First-principles data

1. KLiTlBi in R3m: DFT-PBEsol calculated band gap Eg 0.00 eV
2. C11H14Cl3NO3 in P21: DFT-HSE06 calculated band gap Eg 5.40 eV